Calculations on orthorhombic SnSe (Pnma, no. 62) with r²SCAN+rVV10 yield a unit-cell volume (8 atoms) of 217.4 Å³. With PBEsol, we obtain for Sr3NBi (Pm-3m) a volume of the unit cell (Z = 1) of 138.9 Å³ and a volume per atom of 27.79 Å³. Calculations on PdPt₅Fe₂ (I4/mmm, no. 139) with BEEF-vdW (remark: not the ground state) yield a unit cell volume (Z = 2) of 242.5 Å³. Calculations on MgZnAl (Pnma, no. 62) with r2SCAN yield a cell volume V of 210.8 Å³ and a number of atoms in the cell of 12. Calculations on tetragonal V₅Si₃ with HSEsol yield a cell volume of 396.2 Å³, a number of atoms in the cell of 32 and a volume per atom of 12.38 Å³. Calculations on Hf₅O₂N₅ (C2/m, no. 12) with LDA yield a volume of the unit cell (24 atoms) of 268.3 Å³. Calculations on AlMoN₂ (P-3m1, no. 164) with vdW-DF-C09 yield a unit cell volume (Z = 1) of 36.95 Å³. With PET-OMAD-S+D3(BJ) (machine-learned potential), we obtain for InSb a volume of the unit cell (8 atoms) of 266.7 Å³ and a volume per atom of 33.34 Å³. Calculations on In₄RhCu (I422, no. 97) with MACE-MPA-0 (machine-learned potential) yield a volume of the conventional unit cell of 239.1 Å³ and a number of atoms in the cell of 12. With r2SCAN, we obtain for Hg₃MoO₆ (R-3, no. 148) a unit cell volume (hexagonal axes) of 854.4 Å³ and a number of formula units Z of 6. Calculations on ScB₃As₄ (P-4m2, no. 115) with r2SCAN yield a cell volume of 130.3 Å³ and a number of atoms in the cell of 8. Calculations on Cu4Zn2SiGeSe5S3 (P1) with PET-OMat-S (machine-learned potential) yield a unit cell volume of 332.4 Å³ and a number of formula units Z of 1. Calculations on Li₂AlO₂F (P-3m1, no. 164) with r2SCAN yield a volume of the conventional unit cell (6 atoms) of 47.76 Å³. Calculations on Sr₂PdCuAs₂ (P-6m2, no. 187) with r²SCAN+rVV10 yield a volume of the conventional unit cell (Z = 1) of 136.4 Å³. Calculations on ZrFe₄Ge₂ (P4₂/mnm, no. 136) with MACE-MPA-0 (machine-learned potential) yield a unit cell volume of 190.7 Å³ and a number of formula units Z of 2. Calculations on Y₂PdCu₃Ge₄ (P-4m2, no. 115) with r2SCAN yield a volume of the unit cell (10 atoms) of 171.5 Å³. Calculations on SrZrO3 (R-3c) with r2SCAN yield a unit cell volume (hexagonal axes) of 418.5 Å³ and a number of atoms in the cell of 30. With r²SCAN+rVV10, we obtain for Tl₂NdSmS₄ (P2/m, no. 10) a unit-cell volume (Z = 1) of 217.8 Å³. With HSE06, we obtain for Na₂GeSiS₄ (Pmn2₁, no. 31) a cell volume of 386.4 Å³, a number of formula units Z of 2 and a volume per atom of 24.15 Å³. Calculations on h-BN (P6₃/mmc, no. 194) with r²SCAN+rVV10 yield a conventional cell volume of 35.39 Å³, a number of atoms in the cell of 4 and a volume per atom of 8.849 Å³. Calculations on InGaAl₂Sb₄ (Pmm2, no. 25) with LDA yield a unit cell volume of 235.6 Å³ and a number of formula units Z of 1. With PET-MAD-S 1.6+D3(BJ) (machine-learned potential), we obtain for La₂Te₂HF (P-6m2, no. 187) a cell volume V of 140.0 Å³ and a number of formula units Z of 1. With PBEsol, we obtain for Nb₃TiSi₂Sn₂ (P3m1, no. 156) a unit cell volume of 148.6 Å³ and a number of formula units Z of 1. With optB86b-vdW, we obtain for HfAuZn₂ (F-43m, no. 216) a unit-cell volume of 267.0 Å³, a number of atoms in the cell of 16 and a volume per atom of 16.69 Å³. Calculations on Na₂SnZrSeS₃ (Pm, no. 6) with SevenNet-l3i5 (machine-learned potential) yield a unit cell volume (8 atoms) of 190.4 Å³. Calculations on BaIrRhB2 (I-4m2) with SevenNet-l3i5 (machine-learned potential) yield a volume of the conventional unit cell of 180.2 Å³ and a number of formula units Z of 2. Calculations on Eu2SiO4 (C2221) with r2SCAN yield a unit cell volume of 406.3 Å³, a number of atoms in the cell of 28 and a volume per atom of 14.51 Å³. With r2SCAN, we obtain for K2NiF4-type Ba₂ZrO₄ a unit cell volume of 237.2 Å³ and a number of atoms in the cell of 14. With r²SCAN+rVV10, we obtain for C12H12Cu2O4S4 (P21/c) a unit cell volume of 780.0 Å³ and a number of atoms in the cell of 68. With r2SCAN, we obtain for AgFe₃S₅ (P2₁, no. 4) a unit-cell volume (18 atoms) of 382.5 Å³. With r²SCAN+rVV10, we obtain for BaPt₄GaGe (Cmmm, no. 65) a cell volume (28 atoms) of 508.8 Å³ and a volume per atom of 18.17 Å³. Calculations on Al₃Si (Pm-3m, no. 221) with PET-OMAD-S (machine-learned potential) yield a cell volume of 61.53 Å³ and a number of formula units Z of 1.